Calculated properties

At the DFT-PBEsol level, zinc-blende boron monoarsenide shows an energy of formation of 0.0 eV/atom.
According to DFT-r2SCAN, Sr3FeN3 (space group #176) has a volume of 19 Å³/atom.
According to r2SCAN+U, Mn2(HPO3)F2 (space group #62) (absolute temperature 600 K) has a lattice thermal conductivity within one 100 nm grain (a) of 1.7 W/(m K), a lattice thermal conductivity within one 100 nm grain (b) of 1.9 W/(m K) and a lattice thermal conductivity within one 100 nm grain (c) of 1.6 W/(m K).
According to r2SCAN+SOC, K3NaCe3S8 (space group R-3m) has a valence spin splitting of 0.00 meV, a valence spin splitting coefficient α of 0.00 eV Å, a conduction spin splitting of 0.00 meV and a conduction spin splitting coefficient α of 0.00 eV Å.
According to r2SCAN+rVV10, Ba3V2O8(01-12) [R-3m] deposited on MoO3(100) [Pnma] has a work of separation of 0.302 J/m², a shortest distance across of 2.59 Å and an interface dipole of -0.895 eV.
According to DFT-r2SCAN, LaAl2N3 (space group #36) has a net moment of 0.0 μB/atom.
According to DFT-r2SCAN, Sr5MgIn4 (space group P4/mmm) has a width of hyperbolic range of 0.00 eV and a mean interband ε2 from 800 to 2500 nm of 23.
At the r2SCAN+SOC level, RbCaVBr6 (space group #149) shows a spin magnetisation of 0.07 T.
At the DFT-r2SCAN level, La2Ni2Ga3 (space group C2/m) shows a states at the Fermi level of 0.66 per eV per atom.
At the DFT-r2SCAN level, Pd9In2Bi (space group P4/mmm) shows a states at Fermi level with spin-orbit coupling of 0.55 per eV per atom.
According to DFT-r2SCAN, Ca2Ag3AlSn4 (space group #115) has a plasma frequency of 4.60 eV, a rms Fermi velocity of 9.55 ×10⁵ m/s, a resistivity times mean free path of 23.3 ×10⁻¹⁶ Ω m², a lowest plasma frequency of 1.34 eV, a highest plasma frequency of 5.56 eV and a resistivity times mean free path along best axis of 16.1 ×10⁻¹⁶ Ω m².
According to r2SCAN+rVV10, Fr3AuPo (space group #176) has a states at the Fermi level of 0.15 per eV per atom.
At the DFT-r2SCAN level, a NbCrGaC(11-20) slab (space group #186) (film thickness 7.5 Å) shows a net moment of 0.5 μB/atom.
At the DFT-r2SCAN level, SrLaRh (space group #63) shows a density of 5.534 g/cm³, a mean distance to the nearest neighbour of 3.026 Å, a lattice constant a of 3.961 Å, a lattice constant b of 23.83 Å, a lattice constant c of 4.190 Å and a mean distance from Rh to its 2 nearest neighbours of 2.910 Å.
At the DFT-r2SCAN level, TiFe3Co4 (space group #123) shows a density of 7.89 g/cm³, an energy above competing phases of 16 meV/atom, a cohesive energy of 4.95 eV/atom and a states at Fermi level of 0.38 per eV per atom.
According to r2SCAN+rVV10, K2CaCdSb2 (space group #115) has an energy above hull of 0.0 meV/atom, a cohesive energy of 2.61 eV/atom, a density of 3.86 g/cm³ and a formation energy with spin-orbit coupling of -0.784 eV/atom.
At the DFT-r2SCAN level, LuScNi4 (space group #216) shows a reflectance (450 nm) of 58 %, a reflectance (550 nm) of 62 %, a reflectance (633 nm) of 71 % and a reflectance (650 nm) of 71 %.
According to r2SCAN+U, Tl2Ni3F8 (space group #12) has a sizes of spin moments (with spin-orbit coupling, Ni) of 1.74 μB and a net spin moment (with spin-orbit coupling) of 6.00 μB per formula unit.
At the r2SCAN+rVV10 level, FePdSb4 (space group #10) shows a bulk modulus of 95 GPa.
According to DFT-r2SCAN, HfZrSb (space group I4/mmm) has a states at the Fermi level of 0.57 per eV per atom.
At the DFT-HSE06 level, thortveitite-type indium digermanate (space group #12) shows a net moment of 0.0 μB/atom.
At the DFT-HSE06 level, MgHgSe2 (space group I-42d) (-1% uniaxial strain along [001]) shows a mean transverse strain of 0.415 %.
According to DFT-r2SCAN, Hf4Rh7Sn6 (space group Im-3m) has a unscreened plasma energy of free electrons of 1.73 eV, a lowest plasmon of 16.41 eV, a sunlight absorbed by an opaque piece of 46 %, a daylight through a 10 nm film of 17 % and a mean interband ε2 from 800 to 2500 nm of 26.
According to r2SCAN with HSE06 band edges, a substitutional F impurity at the O site (F_O) in Ca2ZrO4 (space group #55) (Wyckoff position 4h (0.14, 0.81, 0.5)) (remark: further charges may be stable) has an emission width at 300 K (hole capture at charge 0) of 0.66 eV.
According to DFT-r2SCAN, Cd5OS4 (space group #119) has an electron Frohlich coupling of 0.525, an electron polaron binding of 21 meV, an electron polaron mass of 0.16 m_e and a mean longitudinal polar phonon of 39 meV.
According to DFT-r2SCAN, a MgZn3S4(001) slab (space group #121) (top layer a half-occupied layer of Zn, then 2 S) has a surface energy of 0.8 J/m2.
At the r2SCAN+rVV10 level, C15H17FeI2N2O3 (space group #2) shows a nearest neighbours (N–H) of 1.03 Å, a nearest neighbours (H–C) of 1.08 Å, a nearest neighbours (C–O) of 1.31 Å, a nearest neighbours (N–C) of 1.34 Å, a nearest neighbours (C–C) of 1.38 Å and a nearest neighbours (Fe–O) of 1.90 Å.
According to SCAN, MoW2C (space group #63) (remark: doubtful: it includes the strain energy of another functional's geometry) has an energy of formation of 0.2 eV/atom.
At the DFT-r2SCAN level, HfTiNi2 (space group P21/m) shows an absorption of a small sphere in water (400 to 700 nm) of 13 μm²/μm³ and an absorption of a small sphere in water (700 to 1350 nm) of 4.6 μm²/μm³.
At the DFT-r2SCAN level, CrIn2SbO8 (space group #65) shows a net moment of 0.1 μB/atom.
At the r2SCAN+rVV10 level, Y3AsTe2 (space group #164) shows a bulk modulus of 72 GPa.
At the r2SCAN+rVV10 level, Gd3Pd4Si4 (space group #71) shows an energy of formation of -0.9 eV/atom.